When AgScLa4 [P4/mmm] is calculated with r2SCAN meta-GGA, the width of the photon-energy range with hyperbolic dispersion is 0.00 eV and the mean imaginary part of the interband dielectric function from 800 to 2500 nm is 41.
When InY2Ge2 [P4/mbm] is calculated with r2SCAN meta-GGA, the width of the photon-energy range with hyperbolic dispersion is 0.00 eV and the mean imaginary part of the interband dielectric function from 800 to 2500 nm is 28.
We ran r2SCAN meta-GGA on Cu3AuAl2 [C2/m] and found that its width of the photon-energy range with hyperbolic dispersion is 0.00 eV and its mean imaginary part of the interband dielectric function from 800 to 2500 nm is 43.
We ran r2SCAN meta-GGA on YSc5Zn4 [P4/mmm] and found that its width of the photon-energy range with hyperbolic dispersion is 0.00 eV and its mean imaginary part of the interband dielectric function from 800 to 2500 nm is 25.
When ordered In2.5Ga0.5Bi [Pbam] is calculated with r²SCAN+rVV10, the width of the photon-energy range with hyperbolic dispersion is 0.00 eV and the mean imaginary part of the interband dielectric function from 800 to 2500 nm is 94.
We ran r2SCAN meta-GGA on Ga2CuNi3 [P4/mmm] and found that its width of the photon-energy range with hyperbolic dispersion is 0.00 eV and its mean imaginary part of the interband dielectric function from 800 to 2500 nm is 27.
We ran r2SCAN meta-GGA on Sn2Pt7YGe2 [I4/mmm] and found that its width of the photon-energy range with hyperbolic dispersion is 0.00 eV and its mean imaginary part of the interband dielectric function from 800 to 2500 nm is 46.
When In2Mg2Ba [P4/nmm] is calculated with r2SCAN meta-GGA, the width of the photon-energy range with hyperbolic dispersion is 0.00 eV and the mean imaginary part of the interband dielectric function from 800 to 2500 nm is 24.